crystal & space group & system & functional & remark & result & experiment \\
\hline
monoclinic Ca3AlGa2Si2NbO14 & C2, #5 & +0.5% [100] uniaxial strain & HSE & - & calculated smallest direct gap 5.518 eV & - \\
cubic NiPS & P2_13, #198 & - & r²SCAN & - & interband ε2 (3 eV) 19; interband ε2 (5 eV) 5.5 & - \\
monoclinic SrFe2(SeO3)4 & P2/m, #10 & - & r²SCAN+U shifted to the HSE06 gap & - & refractive index at 589 nm (at 44° from c) 1.94; refractive index at 589 nm (at 43° from a) 1.97; refractive index at 589 nm (along b) 2.04 & - \\
monoclinic SrTiSiO5 & C2/c, #15 & N-for-O substitution, 8f (0.19, 0.43, 0.9) & r²SCAN with HSE06 band edges & further charges may be stable & emission width at 300 K (electron capture at charge 0) 0.77 eV & - \\
ZrCu2Cd & Fm-3m & - & rMS-RPBEl & - & formation energy -0.19 eV/atom & - \\
orthorhombic ScTe3 & Cmcm, #63 & atomically thin sheet, 1-layer & HSE06+D3(BJ) & doubtful: it includes the strain energy of another functional's geometry & formation energy -0.77 eV/atom & - \\
40.4ZnO·31.9GeO2·21.3WO3·6.4Ga2O3 glass & - & - & r²SCAN+rVV10 & a learned potential made the glass; this method failed its lab check; its conductivities tend to be low & Allen-Feldman thermal conductivity at 300 K 0.605 W/(m K); thermal diffusivity at 300 K 0.266 mm²/s & - \\
TiTaPd2 & P4/mmm & - & r²SCAN & - & reflectance (450 nm) 45 %; reflectance (550 nm) 56 %; reflectance (633 nm) 64 %; reflectance (650 nm) 65 % & - \\
tetragonal ZrCoNiSi2 & I-4m2, #119 & - & HSE & - & elastic constant C13 122.6 GPa; elastic constant C33 288.2 GPa; elastic constant C44 116.6 GPa; largest spin moment on one atom 1.515 μB; Poisson's ratio (Hill average) 0.250; longitudinal speed of sound in a polycrystal 6.949 km/s & - \\
cubic BaGd2O4 & Fd-3m, #227 & - & r²SCAN & - & highest phonon frequency 545 cm-1; mean phonon frequency 256 cm-1; Debye temperature of the mean phonon frequency 490 K; widest phonon gap 72 cm-1; zero point energy 47.5 meV/atom; isochoric specific heat at 298 K 0.291 J/(g K) & - \\
cubic HfSe2 & Pa-3, #205 & - & optPBE-vdW & - & transverse speed of sound in a polycrystal 2.119 km/s; elastic Debye temperature 244.1 K & - \\
Hg3Zn5S5Se3 & P3m1 & +2.4% biaxial strain in the (0001) plane, other dimensions held & Stillinger-Weber (force field) & - & energy relative to the unstrained cell 13.51 meV/atom; mean in-plane stress, positive in tension 3.860 GPa & - \\
LiGa(110) [Fd-3m]/MgO(100) [Fm-3m] & - & - & r²SCAN+rVV10 with HSE06 band edges & this method failed a lab check: a barrier's change between two metals on one substrate & electron barrier 3.34 eV; hole barrier 3.35 eV & - \\
cubic InSi23 & Pm-3n, #223 & temperature: 600 K & r²SCAN & - & cubic forces at classical thermal displacements percent of harmonic 23; four phonon percent of heat carrying phonons scattering 14; tunnelling percent of conductivity 8 & - \\
CrCo2Ir & Amm2 & - & r²SCAN & - & calculated band gap with spin-orbit coupling 0.00 eV & - \\
Ca3Ag3Zn2 & Cmcm & - & r²SCAN & - & shear modulus 18.9 GPa; Young's modulus 50.2 GPa; Poisson ratio 0.33; density 5.13 g/cm³; hydrostatic bulk modulus 48.7 GPa; universal anisotropy index 0.03 & - \\
Sr2NdTaO6 & P21/c & - & r²SCAN shifted to the HSE06 gap & - & refractive index at 589 nm (perpendicular to the ab plane) 2.00; refractive index at 589 nm (along b) 2.01; refractive index at 589 nm (along a) 2.01 & - \\
monoclinic LiCuO2 & C2/m, #12 & - & r²SCAN & - & energy above hull 26 meV/atom; cohesive energy 4.04 eV/atom; density 4.58 g/cm³ & - \\
CdAs2 & Aea2 & - & r²SCAN+rVV10 & - & density 5.37 g/cm³; energy above competing phases 23 meV/atom; cohesive energy 2.59 eV/atom & CdAs2 (I4122): density 5.8 g/cm³ (directly measured) \\
orthorhombic Mg8CuIn2 & Immm, #71 & - & r²SCAN & - & quadrupole coupling size (In) 65.3 MHz; highest NQR line (In) 10.8 MHz & - \\
tetragonal GaSnS2 & I4/mcm, #140 & - & HSE & - & calculated band gap with spin-orbit coupling 0.00 eV & - \\
monoclinic SrBiO3 & C2/c, #15 & Pb-for-Bi substitution (site 2 of 2), site fraction 1/8 & r²SCAN+rVV10 & - & substitution energy 0.55 eV & - \\
rhombohedral YHf2Ni9 & R-3m, #166 & - & r²SCAN & - & states at the Fermi level per eV per atom of its element (Y 4d) 0.33; states at the Fermi level per eV per atom of its element (Hf 5d) 0.42; states at the Fermi level per eV per atom of its element (Ni 3d) 0.77 & - \\
Y2Co2B2C & C2/m & - & r²SCAN & - & volume 13.1 Å³/atom & - \\
trigonal Ba3Al2WO9 & P-3m1, #164 & - & PET-OMat-S+D3(BJ) (machine-learned potential) & - & volume 12.6 Å³/atom & - \\
orthorhombic Ga5P3Se3 & Pmm2, #25 & temperature: 600 K & r²SCAN & - & lattice thermal conductivity within one 100 nm grain (a) 5.1 W/(m K); lattice thermal conductivity within one 100 nm grain (b) 2.0 W/(m K); lattice thermal conductivity within one 100 nm grain (c) 2.6 W/(m K) & - \\
Ag2PbPuCl8 & P-1 & - & r²SCAN+rVV10 & - & calculated least direct gap 0.27 eV; calculated band gap with spin-orbit coupling 0.36 eV & - \\
orthorhombic SnP2 & Cmmm, #65 & - & r²SCAN & - & states at the Fermi level per eV per atom of its element (Sn 5s) 0.18; states at the Fermi level per eV per atom of its element (Sn 5p) 0.21; states at the Fermi level per eV per atom of its element (P 3p) 0.27 & - \\
orthorhombic In3GaPAs3 & Amm2, #38 & - & PET-OMat-S (machine-learned potential) & - & volume 27.4 Å³/atom & - \\
tetragonal Fe4Ag5 & I4/mmm, #139 & - & HSE & doubtful: it relaxed to a cell whose proportions differ from the given one's by over 8% & density of states within about 0.2 eV of the Fermi level 0.381 states/eV per atom; spin polarisation near the Fermi level -33.97 %; largest spin moment on one atom 3.305 μB & - \\
orthorhombic SrTiO3 & Imma, #74 & (011) facet, outermost layer SrO2, subsurface Ti, from the bulk band edges & r²SCAN & - & surface electron affinity 2.67 eV & SrTiO3 (Pm-3m): surface electron affinity 3.9 eV \\
alpha-GaPO4 & P3_121, #152 & - & r²SCAN & - & mean phonon frequency (Ga) 252 cm-1; mean phonon frequency (P) 654 cm-1; mean phonon frequency (O) 532 cm-1 & - \\